Calculations on tetragonal La2Ti2O5Te2 (space group I4/mmm, No. 139) with HSE06 hybrid DFT yield a unit-cell volume of 430.1 Å³ and a number of formula units Z of 2.

With r²SCAN+U, we obtain for triclinic LiSr8Cu3(AsO4)7(SO4) (space group P1, No. 1) a unit-cell volume (Z = 1) of 795.1 Å³.

With PBE+D3, we obtain for HgZn3S4 (space group Pm) a unit-cell volume of 170.1 Å³, a number of atoms in the cell of 8 and a volume per atom of 21.26 Å³.

Calculations on Mg3Ga2O6 (space group R3m) with GGA-PBEsol yield a unit-cell volume (hexagonal axes) of 367.1 Å³ and a number of atoms in the cell of 33.